Computed values

According to r²SCAN, intermetallic Ag<sub>5</sub>GaAl<sub>6</sub> in C2/m, No. 12 has a hull distance of 42 meV/atom, a cohesion energy of 3.22 eV/atom, a total DOS at the Fermi energy of 0.28 per eV per atom, a band-structure Sommerfeld coefficient γ<sub>band</sub> of 7.8 mJ/(mol K²) and a theoretical density of 6.46 g/cm³. According to r²SCAN, YHfCo2 in P4/mmm has a hull distance of 11 meV/atom, a cohesion energy of 5.24 eV/atom, a total DOS at the Fermi energy of 0.42 per eV per atom, a band-structure Sommerfeld coefficient γ<sub>band</sub> of 3.92 mJ/(mol K²), a theoretical density of 9.17 g/cm³ and a ΔE<sub>f</sub> with SOC of -0.261 eV/atom. At the r²SCAN level, the lanthanum rhodium antimonide LaRhSb in Pnma, No. 62 shows a hull distance of 0.0 meV/atom, a cohesion energy of 5.07 eV/atom, a total DOS at the Fermi energy of 0.74 per eV per atom, a band-structure Sommerfeld coefficient γ<sub>band</sub> of 5.22 mJ/(mol K²), a theoretical density of 8.56 g/cm³ and a ΔE<sub>f</sub> with SOC of -1.099 eV/atom. In the lab, it shows a Sommerfeld coefficient of 7.71 mJ/(mol K²). At the r²SCAN, harmonic, at constant volume level, the strontium indium aluminum telluride SrInAlTe<sub>4</sub> in P4/nbm, No. 125 shows a harmonic vibrational heat capacity at 298 K calculated with r2SCAN of 168.0 J/(mol K). At the r²SCAN level, intermetallic Ir<sub>2</sub>Pt in Immm, No. 71 shows a lowest zone-center optical phonon frequency (negative if imaginary) of 108.1 cm⁻¹, a coefficient of linear expansion at 300 K averaged over the three principal axes of 7.271 ppm/°C, a mode-averaged Grüneisen parameter at T = 300 K of 2.630, a molar heat capacity at constant pressure and 300 K of 75.90 J/(mol K) and an entropy (298.15 K) of 113.49 J/(mol K). At the PBEsol+DMFT level, 1T-TiTe<sub>2</sub> shows a Sommerfeld constant of 3.768 mJ/(mol K²). At the PET-OMat, harmonic, at constant volume, on a structure that the potential relaxed and DFT didn't level, the indium iridium oxide In<sub>2</sub>IrO<sub>5</sub> in C2/m, No. 12 shows a constant-volume heat capacity C<sub>V</sub> at 298 K (MLIP, harmonic approximation) of 155.2 J/(mol K). At the PBEsol, quasi-harmonic to first order, at constant pressure, with the electrons' part, if any level, intermetallic WRu<sub>3</sub> in P6<sub>3</sub>/mmc, No. 194 shows a heat capacity at constant pressure at 300 K by PBEsol of 97.6 J/(mol K). At the r²SCAN level, intermetallic Ti<sub>6</sub>RhCu in I4/mmm, No. 139 shows a hull distance of 47 meV/atom, a cohesion energy of 4.93 eV/atom, a total DOS at the Fermi energy of 0.98 per eV per atom, a band-structure Sommerfeld coefficient γ<sub>band</sub> of 18.56 mJ/(mol K²) and a theoretical density of 6.00 g/cm³. According to r²SCAN, intermetallic SrGa<sub>2</sub>Sn<sub>2</sub> in I4/mmm, No. 139 has a hull distance of 83 meV/atom, a cohesion energy of 3.14 eV/atom, a total DOS at the Fermi energy of 0.32 per eV per atom, a band-structure Sommerfeld coefficient γ<sub>band</sub> of 3.80 mJ/(mol K²), a theoretical density of 5.95 g/cm³ and a ΔE<sub>f</sub> with SOC of -0.338 eV/atom. At the r²SCAN level, Ti4GaGe7 in I-4m2 shows a hull distance of 13 meV/atom, a cohesion energy of 4.50 eV/atom, a total DOS at the Fermi energy of 0.21 per eV per atom, a band-structure Sommerfeld coefficient γ<sub>band</sub> of 6.1 mJ/(mol K²) and a theoretical density of 6.68 g/cm³. According to r²SCAN, Sc2SbN in P4/nmm has a hull distance of 86 meV/atom, a cohesion energy of 5.41 eV/atom, a total DOS at the Fermi energy of 0.10 per eV per atom, a band-structure Sommerfeld coefficient γ<sub>band</sub> of 0.92 mJ/(mol K²), a theoretical density of 5.01 g/cm³ and a ΔE<sub>f</sub> with SOC of -1.565 eV/atom.